Simulation summary

We ran r2SCAN on an isolated Cr solute atom in LiTbGe (space group P-62m) (remark: it replaces Li; with a chemical potential of -0.42 eV for the replaced atom) and found that its solution energy relative to the elemental solute is 0.18 eV.

We ran r2SCAN on YCu2Au4 (space group I4/mmm) and found that its volume-normalised absorption cross-section of a small spherical particle in water over 400–700 nm is 23 μm²/μm³ and its volume-normalised absorption cross-section of a small spherical particle in water over 700–1350 nm is 4.0 μm²/μm³.

When the W2C (010) [Pbcn]/CsO (011) [Immm] interface is calculated with r2SCAN+rVV10 with HSE06 band edges (remark: this method failed a lab check: a barrier's change between two metals on one substrate), the electron injection barrier is 2.47 eV and the hole injection barrier is 0.75 eV.

We ran r2SCAN on Zr5Co4 (space group C2/m) and found that its Fermi-level density of states is 1.02 per eV per atom.

When Tl4Au4Se2TeS (space group Imm2) is calculated with HSE06, the formation enthalpy is -0.27 eV atom⁻¹.

We ran r2SCAN on Cs2V2O6·H2O (space group Pbcm) and found that its elastic tensor component C44 is 7.8 GPa, its elastic tensor component C55 is 8.8 GPa and its elastic tensor component C66 is 13.9 GPa.

We ran r2SCAN+rVV10 on TaNi2Se2S (space group P21/m) and found that its real part ε_1 of the complex permittivity for 633 nm light is 11 and its imaginary dielectric function ε_2(633 nm) is 10.

We ran r2SCAN+rVV10 on amorphous 71SiO2-14.8P2O5-14.2Al2O3 (mol%) (remark: a learned potential made the glass; this method failed its lab check; its conductivities tend to be low) and found that its k_AF (T = 100 K) is 0.399 W m⁻¹ K⁻¹, its k_AF (T = 150 K) is 0.551 W m⁻¹ K⁻¹, its k_AF (T = 200 K) is 0.659 W m⁻¹ K⁻¹, its k_AF (T = 250 K) is 0.738 W m⁻¹ K⁻¹, its k_AF (T = 400 K) is 0.882 W m⁻¹ K⁻¹ and its k_AF (T = 500 K) is 0.936 W m⁻¹ K⁻¹.

We ran r2SCAN+rVV10 on YSI (space group Pmmn) and found that its m_e* is 1.30 mₑ.

When HfSSe (space group Pnma) is calculated with r2SCAN, the volume per atom is 21.5 Å³ per atom.

When EuCuAs (space group P63/mmc) is calculated with r2SCAN, the vibrational Helmholtz energy A_vib at 50 K is 23 meV/atom, the vibrational Helmholtz energy A_vib at 100 K is 18 meV/atom, the vibrational Helmholtz energy A_vib at 200 K is -7 meV/atom, the vibrational Helmholtz energy A_vib at 298 K is -43 meV/atom, the vibrational Helmholtz energy A_vib at 600 K is -196 meV/atom and the vibrational Helmholtz energy A_vib at 1000 K is -460 meV/atom.

When In2SnS5 (space group P1) is calculated with r2SCAN+rVV10, the m*_h (8° off [11−1]) is 0.59 mₑ, the m*_h (20° off [011]) is 4.2 mₑ and the m*_h (21° off [1−10]) is 7.7 mₑ.

We ran r2SCAN on Bi12NbO20 (space group I23) (calculated at 300 K) (remark: metallic, and in good metals electrons carry most of the heat; the lattice part leaves out scattering by electrons, so may be too high) and found that its lattice thermal conductivity (k_L) is 1.0 W m⁻¹ K⁻¹, its κ_L (isotopically pure) is 1.0 W m⁻¹ K⁻¹, its phonon thermal conductivity for a grain size of 100 nm is 0.89 W m⁻¹ K⁻¹, its thermal diffusivity of the lattice is 0.48 mm²/s, its heat capacity at constant volume (C_v) is 2.12 MJ/(m³ K) and its mode-heat-capacity-weighted average anharmonic linewidth as a percentage of frequency is 4.9.

When Mg6GeO8 (space group Fm-3m) (-3% (001) biaxial strain) is calculated with PBEsol, the volume per atom is 9.5 Å³ per atom.

We ran r2SCAN+rVV10 on CsZnInCl4 (space group P21/m) and found that its elastic tensor component C44 is 2.9 GPa, its elastic tensor component C55 is 5.4 GPa, its elastic tensor component C66 is 2.9 GPa, its elastic tensor component C15 is 2.0 GPa, its elastic tensor component C25 is 0.3 GPa and its elastic tensor component C35 is -1.3 GPa.

We ran r2SCAN+rVV10 on MgZnTe2 (space group Pna21) and found that its elastic tensor component C11 is 68.5 GPa, its elastic tensor component C12 is 35.9 GPa, its elastic tensor component C13 is 27.6 GPa, its elastic tensor component C22 is 68.5 GPa, its elastic tensor component C23 is 28.9 GPa and its elastic tensor component C33 is 79.5 GPa.

When CaCd2As2 (10-11) [P-3m1]/SrMg2As2 (10-11) [P-3m1], fit 2 is calculated with r2SCAN+rVV10 with HSE06 band edges, the ΔE_v (CaCd2As2 relative to SrMg2As2) is 0.656 eV and the ΔE_c (CaCd2As2 relative to SrMg2As2) is -0.297 eV.

We ran MACE-MPA-0 (machine-learned potential) on Zr8Si (space group I4/mmm) (remark: doubtful: it relaxed to a cell whose proportions differ from the given one's by over 8%) and found that its Hill-averaged shear modulus G_H is 25.81 GPa, its Hill-averaged Young's modulus is 70.99 GPa, its elastic tensor component C11 is 109.7 GPa, its elastic tensor component C12 is 83.11 GPa, its elastic tensor component C13 is 88.09 GPa and its elastic tensor component C33 is 120.2 GPa.

When GeSbTe3 (space group R3m) is calculated with HSE06 (remark: doubtful: it includes the strain energy of another functional's geometry), the formation enthalpy is -0.01 eV atom⁻¹.

When Sc4PS3 (space group I4/mmm) is calculated with r2SCAN, the visible light transmittance of a 10 nm film is 81 %, the hyperbolic spectral bandwidth Δ(ħω) is 0.00 eV and the absorptive part ε_2 of the interband dielectric function averaged from 800 to 2500 nm is 12.

We ran PBEsol on Ga5PSb4 (space group Imm2) and found that its B_0 is 56 GPa.

We ran r2SCAN on Sr6CdHf(BO3)6 (space group R-3) and found that its average vibrational frequency of the strontium atoms is 132 cm⁻¹, its average vibrational frequency of the cadmium atoms is 123 cm⁻¹, its average vibrational frequency of the hafnium atoms is 167 cm⁻¹, its average vibrational frequency of the boron atoms is 893 cm⁻¹ and its average vibrational frequency of the oxygen atoms is 464 cm⁻¹.

When GaB3N4 (space group P-43m) is calculated with PET-OMAD-S (machine-learned potential), the B_0 is 307 GPa.

We ran r2SCAN+U on RaLuFe4O7 (space group P1) and found that its theoretical bandgap energy is 1.57 eV.